Simulation summary

wurtzite ZnO (P63mc), Na on Zn's site next to interstitial Li / hybrid DFT (HSE06) (remark: shallow levels aren't counted) / only stable charge 0 e